DFT results

Q: What does phonons alone in r2SCAN, at 300 K give for CaNi2SiP in I4mm?
A: The mean free path of electrons at 300 K in r2SCAN is 5.6 nm.

Q: What does phonons alone in r2SCAN, at 300 K give for breithauptite (NiSb) in P63/mmc?
A: The mean free path of electrons at 300 K in r2SCAN is 13.0 nm.